Calculated properties

- Ca13Nb3O36Si8 in P1, no. 1: HSE06 computed bandgap 2.05 eV
- Mo5Nb3 in Im-3m, no. 229: r²SCAN unscreened plasma frequency 7.55 eV, r.m.s. Fermi speed 8.41 ×10⁵ m/s, resistivity–mean free path product (ρλ) 7.73 ×10⁻¹⁶ Ω m²
- Bi2GeTe4 in R-3m, no. 166: r2SCAN+rVV10 density ρ 7.31 g/cc, E_compound − E_competing phases 22 meV per atom, atomisation energy per atom 2.93 eV atom⁻¹; vs experiment: density 7.512 g/cm³ (trigonal, X-ray density)
- amorphous HfO2, B at the Hf position, ⟨…⟩ over sites: HSE06 (remark: this method missed its lab check; a learned potential made the glass; only 3 of 6 sites gave a value) vertical level position in the gap measured from EV, charge change 0 to -1 2.79 eV, vertical trap depth below the conduction band edge for q = 0 → -1 2.75 eV
- MgO in P63mc, no. 186, T = 300 K: r²SCAN percentage ratio of third-order to harmonic forces under classical thermal sampling 17, percent of heat-carrying phonon scattering due to four-phonon processes 4, percentage contribution of tunneling to thermal conductivity 0.00
- B3H12Li2Rb in P6222, no. 180: r²SCAN energy separation between the two highest valence bands 0.00 eV
- BiIMgO6 in P312, no. 149: r2SCAN shifted to the HSE06 gap + spin-orbit coupling computed absorption onset relative to the band gap 0.11 eV, threshold energy for direct absorption of 10 per micrometer 3.37 eV, α_dir(589 nm) 0.00 per μm, η_max of an ideal 0.5 μm thick solar cell (direct transitions only) 9.0 %
- Co2PtSb6 in P-31m, no. 162: r²SCAN Fermi-level density of states g(EF) in the presence of SOC 0.48 per eV per atom
- MgScIr4 in F-43m: MACE-MPA-0 (machine-learned potential) formation energy per atom -0.48 eV atom⁻¹
- Al7Ga2Y3 in Cmmm, no. 65: r²SCAN computed bandgap 0.00 eV
- SrSnS3 in Pnma: r²SCAN average Bader charge of Sr 1.56 e, average Bader charge of Sn 1.68 e, average Bader charge of S -1.08 e
- Mg2O6ScTa in R3, no. 146: HSE06 computed bandgap 6.11 eV